Task: estimate the r²SCAN result for HfPt8Cu2 (space group C2/m).
Answer: energy above the hull (EAH) 59 meV atom⁻¹, cohesive energy 5.88 eV/atom, total DOS at the Fermi energy 0.73 per eV per atom, bare linear specific-heat coefficient γb 18.8 mJ/(mol K²), density ρ 18.7 g/cc and formation energy with SOC -0.440 eV/atom

Task: estimate the r²SCAN result for ThSnS (space group P4/nmm).
Answer: energy above the hull (EAH) 0.0 meV atom⁻¹, cohesive energy 5.56 eV/atom, total DOS at the Fermi energy 0.34 per eV per atom, bare linear specific-heat coefficient γb 2.43 mJ/(mol K²), density ρ 8.50 g/cc and formation energy with SOC -1.503 eV/atom

Task: estimate the r²SCAN result for Cu2InF6 (space group C2/m).
Answer: energy above the hull (EAH) 112 meV atom⁻¹, cohesive energy 3.77 eV/atom, total DOS at the Fermi energy 0.37 per eV per atom, bare linear specific-heat coefficient γb 7.83 mJ/(mol K²) and density ρ 5.13 g/cc

Task: estimate the r²SCAN result for LuNpPO (space group Pmc21).
Answer: energy above the hull (EAH) 318 meV atom⁻¹, cohesive energy 5.81 eV/atom, total DOS at the Fermi energy 0.26 per eV per atom, bare linear specific-heat coefficient γb 2.40 mJ/(mol K²), density ρ 8.42 g/cc and formation energy with SOC -2.041 eV/atom

Task: estimate the r²SCAN result for ThMg3Rh4 (space group R-3m).
Answer: energy above the hull (EAH) 0.0 meV atom⁻¹, cohesive energy 4.78 eV/atom, total DOS at the Fermi energy 0.30 per eV per atom, bare linear specific-heat coefficient γb 5.68 mJ/(mol K²), density ρ 8.87 g/cc and formation energy with SOC -0.680 eV/atom

Q: What does r²SCAN give for TaW (space group Cmmm)?
A: The energy above the hull (EAH) is 46 meV atom⁻¹, the cohesive energy is 8.02 eV/atom, the total DOS at the Fermi energy is 0.76 per eV per atom, the bare linear specific-heat coefficient γb is 3.58 mJ/(mol K²), the density ρ is 18.05 g/cc and the formation energy with SOC is -0.059 eV/atom.

Q: What does r²SCAN give for CaAg3Au (space group I4mm)?
A: The energy above the hull (EAH) is 79 meV atom⁻¹, the cohesive energy is 3.09 eV/atom, the total DOS at the Fermi energy is 0.39 per eV per atom, the bare linear specific-heat coefficient γb is 4.65 mJ/(mol K²), the density ρ is 8.67 g/cc and the formation energy with SOC is -0.271 eV/atom.

Q: What does r²SCAN give for Zr3Pd2Zn (space group P4mm)?
A: The energy above the hull (EAH) is 56 meV atom⁻¹, the cohesive energy is 4.96 eV/atom, the total DOS at the Fermi energy is 0.60 per eV per atom, the bare linear specific-heat coefficient γb is 8.46 mJ/(mol K²) and the density ρ is 8.25 g/cc.

Q: What does r²SCAN give for Ga5Al2 (space group C2/c)?
A: The energy above the hull (EAH) is 112 meV atom⁻¹, the cohesive energy is 2.94 eV/atom, the total DOS at the Fermi energy is 0.35 per eV per atom, the bare linear specific-heat coefficient γb is 5.74 mJ/(mol K²) and the density ρ is 5.34 g/cc.

Q: What does r²SCAN give for DyCo2Ge2 (space group I4/mmm)?
A: The energy above the hull (EAH) is 0.0 meV atom⁻¹, the total DOS at the Fermi energy is 0.49 per eV per atom, the bare linear specific-heat coefficient γb is 5.75 mJ/(mol K²), the density ρ is 9.01 g/cc and the M_tot (excl. 4f) is 0.00 μB per formula unit.

Q: What does r²SCAN give for BiNb6Te8 (space group P-3)?
A: The energy above the hull (EAH) is 80 meV atom⁻¹, the cohesive energy is 4.38 eV/atom, the total DOS at the Fermi energy is 0.43 per eV per atom, the bare linear specific-heat coefficient γb is 15.0 mJ/(mol K²), the density ρ is 8.07 g/cc and the formation energy with SOC is -0.457 eV/atom.

Q: What does r²SCAN give for NiInZrS3 (space group P21/m)?
A: The energy above the hull (EAH) is 85 meV atom⁻¹, the cohesive energy is 4.68 eV/atom, the total DOS at the Fermi energy is 0.32 per eV per atom, the bare linear specific-heat coefficient γb is 4.56 mJ/(mol K²) and the density ρ is 4.66 g/cc.

Q: What does r²SCAN give for Mg7Al3 (space group C2/m)?
A: The energy above the hull (EAH) is 30 meV atom⁻¹, the cohesive energy is 2.26 eV/atom, the total DOS at the Fermi energy is 0.36 per eV per atom, the bare linear specific-heat coefficient γb is 8.6 mJ/(mol K²) and the density ρ is 2.06 g/cc.

Task: estimate the r²SCAN result for Ba2Pt3In5 (space group Ibam).
Answer: energy above the hull (EAH) 44 meV atom⁻¹, cohesive energy 4.04 eV/atom, total DOS at the Fermi energy 0.52 per eV per atom, bare linear specific-heat coefficient γb 12.2 mJ/(mol K²), density ρ 9.19 g/cc and formation energy with SOC -0.704 eV/atom

Q: What does r²SCAN give for La2Pt4AlSi3 (space group P-4m2)?
A: The energy above the hull (EAH) is 0.0 meV atom⁻¹, the cohesive energy is 6.02 eV/atom, the total DOS at the Fermi energy is 0.49 per eV per atom, the bare linear specific-heat coefficient γb is 11.6 mJ/(mol K²), the density ρ is 10.47 g/cc and the formation energy with SOC is -1.192 eV/atom.

Task: estimate the r²SCAN result for Ba3PdIn (space group C2/m).
Answer: energy above the hull (EAH) 78 meV atom⁻¹, cohesive energy 2.95 eV/atom, total DOS at the Fermi energy 0.57 per eV per atom, bare linear specific-heat coefficient γb 6.75 mJ/(mol K²) and density ρ 5.11 g/cc

Task: estimate the r²SCAN result for Pd6Pt3Ga (space group P21/m).
Answer: energy above the hull (EAH) 14 meV atom⁻¹, cohesive energy 4.66 eV/atom, total DOS at the Fermi energy 1.10 per eV per atom, bare linear specific-heat coefficient γb 26.0 mJ/(mol K²), density ρ 14.43 g/cc and formation energy with SOC -0.213 eV/atom

Task: estimate the r²SCAN result for Rh2Ga (space group P63/mmc).
Answer: energy above the hull (EAH) 67 meV atom⁻¹, cohesive energy 4.99 eV/atom, total DOS at the Fermi energy 0.59 per eV per atom, bare linear specific-heat coefficient γb 4.17 mJ/(mol K²) and density ρ 11.02 g/cc

Q: What does r²SCAN give for TiIrZn3 (space group P21/m)?
A: The energy above the hull (EAH) is 70 meV atom⁻¹, the cohesive energy is 3.61 eV/atom, the total DOS at the Fermi energy is 0.34 per eV per atom, the bare linear specific-heat coefficient γb is 4.00 mJ/(mol K²), the density ρ is 9.68 g/cc and the formation energy with SOC is -0.365 eV/atom.

Q: What does r²SCAN give for SrCaPtAu (space group F-43m)?
A: The energy above the hull (EAH) is 81 meV atom⁻¹, the cohesive energy is 4.06 eV/atom, the total DOS at the Fermi energy is 0.53 per eV per atom, the bare linear specific-heat coefficient γb is 4.96 mJ/(mol K²), the density ρ is 8.96 g/cc and the formation energy with SOC is -0.778 eV/atom.

Q: What does r²SCAN give for LaCu3Al2 (space group Cmmm)?
A: The energy above the hull (EAH) is 0.0 meV atom⁻¹, the cohesive energy is 4.20 eV/atom, the total DOS at the Fermi energy is 0.42 per eV per atom, the bare linear specific-heat coefficient γb is 5.88 mJ/(mol K²) and the density ρ is 6.30 g/cc.

Task: estimate the r²SCAN result for CaLaIrCu (space group Amm2).
Answer: energy above the hull (EAH) 54 meV atom⁻¹, cohesive energy 4.66 eV/atom, total DOS at the Fermi energy 0.55 per eV per atom, bare linear specific-heat coefficient γb 5.16 mJ/(mol K²), density ρ 7.58 g/cc and formation energy with SOC -0.382 eV/atom

Task: estimate the r²SCAN result for CuSi3P4 (space group Fmm2).
Answer: energy above the hull (EAH) 73 meV atom⁻¹, cohesive energy 4.11 eV/atom, total DOS at the Fermi energy 0.19 per eV per atom, bare linear specific-heat coefficient γb 3.52 mJ/(mol K²) and density ρ 3.15 g/cc

Q: What does r²SCAN give for LaZn2In (space group Cmcm)?
A: The energy above the hull (EAH) is 14 meV atom⁻¹, the cohesive energy is 2.81 eV/atom, the total DOS at the Fermi energy is 0.36 per eV per atom, the bare linear specific-heat coefficient γb is 3.36 mJ/(mol K²) and the density ρ is 7.18 g/cc.